Formula & Space group & Functional & Bulk modulus [GPa] \\
\hline
AlB$_4$N$_4$P & No. 160 & PBEsol & 255 \\
Ca$_2$CuFeO$_3$S & No. 129 & r²SCAN & 109 \\
SrCaPd2 & P4/mmm & r²SCAN & 53 \\
CaMnCoC$_2$ & No. 119 & r²SCAN & 119 \\
La$_2$PtO$_4$ & No. 64 & r²SCAN & 142 \\
Hf2ZrFe6Al3 & Immm & PBEsol & 184 \\
Ba$_3$Pd$_2$Cu & No. 62 & r2SCAN+rVV10 & 29 \\
TiVN & No. 123 & PET-OMat-S (machine-learned potential) & 212 \\
B$_2$Rh$_3$Tm & P6/mmm, #191 & r²SCAN & 231 \\
MgV$_4$O$_8$ & No. 8 & r2SCAN+U & 137 \\
Sr$_2$Pd$_3$Ga$_4$Al & No. 115 & r²SCAN & 80 \\
C$_8$H$_{16}$Au$_2$N$_8$Zn & No. 12 & r2SCAN+rVV10 & 15 \\
CuAsTe & P-3m1 & PBEsol & 66 \\
Ni3Pt4Ga2 & C2/m & r²SCAN & 215 \\
Tl2TcCl6 & Fm-3m & r2SCAN+rVV10 & 24 \\
AcTiO$_3$ & No. 221 & r²SCAN & 184 \\
V$_2$SiC & No. 194 & r²SCAN & 220 \\
MgScZr$_2$N & No. 123 & PBEsol & 122 \\
Cs$_4$AuBr$_2$Cl & No. 10 & PET-MAD-S 1.6 (machine-learned potential) & 12 \\
Cd$_2$HgS$_2$Se & No. 44 & vdW-DF & 45 \\
Lu$_3$Si$_2$ & No. 127 & r²SCAN & 86 \\
YPt$_3$As & No. 107 & PBEsol & 173 \\
LaAlGe$_2$ & No. 164 & r²SCAN & 71 \\
Cu$_4$Zn$_3$Ga$_2$ & No. 166 & r²SCAN & 113 \\